First-principles data

vdW-DF2 gives ZnV2O4 in R3m (spins ferromagnetic) (remark: doubtful: it includes the strain energy of another functional's geometry) a heat of formation of -2.3 eV per atom.

r2SCAN+rVV10 gives SnS$_2$ in #166 a modulus of elasticity in shear of 22 GPa and a Young's modulus (Y) of 55 GPa.

HSE predicts that SrAlF6 in Fm-3m (+1.2% biaxial strain in the (001) plane) has a cell volume per atom of 19 Å³/atom.

HSE predicts that ScRhCl6 in C2 has a calculated band gap of 3.4 eV.

HSE predicts that a Hf–Zn defect pair (HfGa–ZnGa) in beta-Ga$_2$O$_3$ has a (+/0) donor level above the valence band of 0.58 eV and a (+/0) donor level below the conduction band of 3.60 eV.

r²SCAN gives Ca$_2$ScO$_3$ in #71 an elastic stiffness constant C$_{11}$ of 264 GPa, an elastic stiffness constant C$_{12}$ of 61.6 GPa, an elastic stiffness constant C$_{13}$ of 90.2 GPa, an elastic stiffness constant C$_{22}$ of 283 GPa, an elastic stiffness constant C$_{23}$ of 64.4 GPa and an elastic stiffness constant C$_{33}$ of 266 GPa.

GGA-PBEsol gives the (111) surface of Y6Al2C in Fm-3m (22.1 Å film) a WF of 3.6 eV.

r²SCAN predicts that rammelsbergite (NiAs2) in Pnnm has a heat of formation of -0.3 eV per atom.

r2SCAN+U predicts that PrCrO$_3$ in #62 (at a temperature of 600 K) has a phonon frequency below which 50% of the heat is carried of 59 cm⁻¹ and a phonon frequency below which 90% of the heat is carried of 272 cm⁻¹.

HSE predicts that HfPd$_5$Al in #123 has a bulk elastic modulus of 165 GPa.

r²SCAN predicts that PdGa$_4$ in #114 has an average net Bader charge per Pd atom of -0.70 e and an average net Bader charge per Ga atom of 0.18 e.

r2SCAN+rVV10 gives SrCaP$_2$ in #189 (at a temperature of 600 K) a heat-carrier mean free path (median) of 19 nm, a median speed of heat-carrying phonons of 3.0 km s⁻¹ and a κ-weighted median phonon relaxation time of 5.5 ps.

r²SCAN gives an Al–Al defect pair (AlGe–AlGe) in hexagonal GeO$_2$ (remark: the host may rearrange around Al_Ge–Al_Ge(+1); a lower state of Al_Ge–Al_Ge(+1) may be missing) a binding energy E$_b$ (($\mathrm{Al_{Ge}}$–$\mathrm{Al_{Ge}}$)[+] formed from $\mathrm{Al_{Ge}}$[0] + $\mathrm{Al_{Ge}}$[+], isolated defects minus complex) of 0.60 eV.

PET-OMat-S (machine-learned potential) gives VPd$_2$Zn in #123 a cell volume per atom of 14 Å³/atom.

r2SCAN + SOC gives p-type carriers in BaSr$_2$(AsO$_4$)$_2$ in #166 (remark: The holes are so heavy that they may hop rather than move in bands, which the calculation assumes) a Seebeck coefficient α for a doping density of 1e+18/cm³ at 900 K of 892 uV/K, a Seebeck coefficient α for a doping density of 1e+19/cm³ at 900 K of 694 uV/K, a Seebeck coefficient α for a doping density of 1e+20/cm³ at 900 K of 496 uV/K and a Seebeck coefficient α for a doping density of 1e+21/cm³ at 900 K of 298 uV/K.

r²SCAN predicts that CaY$_3$ in #166 has a net spin moment of 0.0 μB per atom.